Simulation summary

Crystal; Functional; Remark; Static permittivity of the film's bulk crystal along the normal; Electronic permittivity of the film's bulk crystal along the normal
RuO2(100) covered by MgO(100); r2SCAN+rVV10; this method missed its lab check; 9.38; 3.01
ML HfSe2 covered by CaF2(111); r2SCAN+rVV10; this method missed its lab check; 7.05; 2.20